compound; space group; system; theory; spectral weight on magnetic ions normalised to the total at the poorer edge of the DMFT energy gap, assigned 0 if there is no gap or a broad band sets it [%]
VBr3; P-1, no. 2; u: 6.4, double counting: following, kelvin: 600; PBEsol+DMFT at 600 K with U = 6.4 eV; 81
LaFe2P2; I4/mmm; double counting: fixed, kelvin: 600; PBEsol+DMFT at 600 K with a fixed double counting; 0.0